Crystal & Symmetry & Method & Result \\
\hline
BaTiP$_{2}$ & Cmcm & r²SCAN & volume of the unit cell 391.2 Å³; number of formula units Z 4 \\
ilmenite-type MgTiO$_{3}$ & - & PET-OMAD-S (machine-learned potential) & volume of the unit cell (hexagonal axes) 305.8 Å³; number of formula units Z 6 \\
YbGa7Al7SiAs16 & C2 & HSE06 & volume of the unit cell 1503 Å³; number of atoms in the cell 64 \\
TlAlSSe & R3m & PBEsol & volume of the unit cell (hexagonal axes, Z = 3) 261.2 Å³ \\
PrRuGe & P4/nmm & r²SCAN & volume of the unit cell 129.2 Å³; number of atoms in the cell 6 \\
KBaNbO$_{4}$ & Pnma & r²SCAN & volume of the unit cell (Z = 4) 529.2 Å³ \\
PdPBr & P2$_{1}$2$_{1}$2$_{1}$ & PBE & volume of the unit cell (12 atoms) 262.2 Å³; volume per atom 21.85 Å³ \\
GeSe & Pmmn & rVV10 & volume of the unit cell 97.37 Å³; number of formula units Z 2; volume per atom 24.34 Å³ \\
CaPdF$_{6}$ & Fm$\bar{3}$m & HSE12s & volume of the unit cell (Z = 4) 563.1 Å³ \\
CaPdSn & Pnma & r²SCAN & volume of the unit cell 271.9 Å³; number of formula units Z 4 \\
CaMgSe2 & R-3m & PBEsol+D3(BJ) & volume of the unit cell (hexagonal axes, Z = 3) 261.5 Å³; volume per atom 21.79 Å³ \\
Pb3ZrSn2O9 & Cm & PBEsol & volume of the unit cell 420.9 Å³; number of atoms in the cell 30 \\
trigonal Te & P3$_{1}$21 & r²SCAN & volume of the unit cell (3 atoms) 107.8 Å³; volume per atom 35.93 Å³ \\
ordered MgHf$_{0.5}$Zr$_{0.5}$O$_{3}$ & R3 & r²SCAN & volume of the unit cell (hexagonal axes, 30 atoms) 345.9 Å³ \\
Nb$_{6}$IrSi & C2 & r²SCAN & volume of the unit cell 557.1 Å³; number of formula units Z 4; volume per atom 17.41 Å³ \\
Sc$_{2}$RuPt & P4/mmm & HSE06 & volume of the unit cell (Z = 1) 67.29 Å³ \\
Cs$_{2}$PbHfSe$_{4}$ & P2/m & PET-OMat-S (machine-learned potential) & volume of the unit cell 264.4 Å³; number of formula units Z 1 \\
Ru$_{4}$Rh$_{5}$ & I4/mmm & PET-OMAD-S (machine-learned potential) & volume of the unit cell 241.6 Å³; number of atoms in the cell 18; volume per atom 13.42 Å³ \\
YAl$_{3}$Sb$_{4}$ & Pmm2 & r²SCAN & volume of the unit cell (8 atoms) 244.6 Å³ \\
TaSi2 & I4/mmm & r²SCAN & volume of the unit cell (Z = 2) 86.94 Å³; volume per atom 14.49 Å³ \\
Nb3W4 & Cm & PBE & volume of the unit cell (Z = 2) 235.5 Å³ \\
K2PtCl6-type Rb$_{2}$TiCl$_{6}$ & - & PET-MAD-S 1.6 (machine-learned potential) & volume of the unit cell (Z = 4) 1004 Å³ \\
C15 ZrCo$_{2}$ & Fd$\bar{3}$m & mBEEF & volume of the unit cell (24 atoms) 314.5 Å³ \\
Si5Ge7 & Cm & LDA & volume of the unit cell (24 atoms) 498.9 Å³ \\